formula	symmetry	theory	result	observed
Rb2KInF6	Fm-3m	DFT (PBE)	computed minimum direct energy gap 5.33 eV	-
tetragonal Li2PbGeS4	I-42m, tetragonal	HSE06 hybrid DFT	computed minimum direct energy gap 3.10 eV	-
ScAlCO	R-3m	r2SCAN meta-GGA	computed minimum direct energy gap 0.52 eV	-
tetragonal Na2CaHfH8	I-4, tetragonal	HSE06 hybrid DFT	computed minimum direct energy gap 4.11 eV	-
orthorhombic CsTl2F3	Cmcm, orthorhombic	HSEsol	computed minimum direct energy gap 4.34 eV; ρ_calc 6.35 g/cc; formation energy ΔE_cp relative to the most competing phases 72 meV atom⁻¹	-
tetragonal K3O(NO2)	I4cm, tetragonal	HSE06 hybrid DFT	computed minimum direct energy gap 1.39 eV	-
tetragonal Mg2InAlTe4	I-42m, tetragonal	r²SCAN+rVV10	computed minimum direct energy gap 1.92 eV	-
orthorhombic Na2HgS2	Pnnm, orthorhombic	HSE06 hybrid DFT	computed minimum direct energy gap 2.85 eV	-
trigonal NaBaVO4	P3, trigonal	r²SCANh	computed minimum direct energy gap 5.38 eV; ρ_calc 4.32 g/cc	-
rhombohedral KLuPtHfO6	R3, rhombohedral	HSE06 hybrid DFT	computed minimum direct energy gap 3.62 eV	-
orthorhombic ordered VBr2.5Cl0.5	Fdd2, orthorhombic	r²SCAN+U+rVV10	computed minimum direct energy gap 1.27 eV	-
NaLaGeSe4	P21	r²SCAN+rVV10	computed minimum direct energy gap 1.95 eV	-
CuZnSn3P5	P1	HSE06 hybrid DFT	computed minimum direct energy gap 1.06 eV; computed band gap including spin-orbit coupling 1.05 eV	-
orthorhombic CsBF4	Pnma, orthorhombic	HSE06 hybrid DFT	computed minimum direct energy gap 10.08 eV	-
tetragonal CsCuCdTe2	I-4m2, tetragonal	HSE06 hybrid DFT	computed minimum direct energy gap 2.15 eV	-
defect chalcopyrite CdGa2Se4	I-4	r²SCANh	computed minimum direct energy gap 2.52 eV; ρ_calc 5.18 g/cc; formation energy ΔE_cp relative to the most competing phases -20 meV atom⁻¹	smallest direct gap 2.43 eV (optical absorption), density 5.32 g/cm³ (defect chalcopyrite)
tetragonal Ba2HfSnO6	P4/mmm, tetragonal	HSE06 hybrid DFT	computed minimum direct energy gap 5.17 eV	-
triclinic Fr2PoO3	P-1, triclinic	r2SCAN meta-GGA	computed minimum direct energy gap 3.53 eV	-
orthorhombic RbAlSb2	Pna21, orthorhombic	HSE06 hybrid DFT	computed minimum direct energy gap 1.76 eV	-
orthorhombic RbCu2I3	Cmcm, orthorhombic	HSE06 hybrid DFT	computed minimum direct energy gap 3.55 eV	-
monoclinic Tl2ZrCl6	P21/c, monoclinic	HSE06 hybrid DFT	computed minimum direct energy gap 4.34 eV	-
orthorhombic Cs2P2S6	Immm, orthorhombic	HSEsol	computed minimum direct energy gap 2.95 eV; ρ_calc 2.84 g/cc; formation energy ΔE_cp relative to the most competing phases -66 meV atom⁻¹	-
alpha-quartz BeF2	P3121	DFT (PBE)	computed minimum direct energy gap 8.43 eV	-
cubic RhSbS	P213, cubic	HSE06 hybrid DFT	computed minimum direct energy gap 1.82 eV	-